Calculated properties

| Crystal | Space group | Functional | Distance to the next valence band [eV] |
|---|---|---|---|
| TiSc₂Na₂S₆ | C2/m | r2SCAN meta-GGA | 0.02 |
| AlNaTeS | Cc | r2SCAN+rVV10 | 0.18 |
| TiAg₂Tl₂Se₄ | C222 | r2SCAN+rVV10 | 0.27 |
| C₁₃H₁₂O₃ | P2₁ | r2SCAN+rVV10 | 0.00 |
| NbCuF₆ | P-31c | r2SCAN meta-GGA | 0.00 |
| InSb₄F₁₃ | I-4 | r2SCAN meta-GGA | 0.92 |
| AgLa₃SiS₇ | P6₃ | r2SCAN meta-GGA | 0.00 |
| OsNiTi₂Sb₂ | I-42d | r2SCAN meta-GGA | 0.08 |
| Ba₂Ge₂Te₅ | Pna2₁ | r2SCAN+rVV10 | 0.00 |
| C13H13NO2S | P-1 | r2SCAN+rVV10 | 0.00 |